First-principles data

EuMg2H6 (P4/mmm, #123)
functional: r2SCAN+U, with Eu²⁺ and U = 5 eV
r2SCAN+U band gap including 4f electrons: 1.49 eV

Eu2IrH5 (I4mm)
functional: r2SCAN+U, with Eu²⁺ and U = 5 eV
r2SCAN+U band gap including 4f electrons: 0.61 eV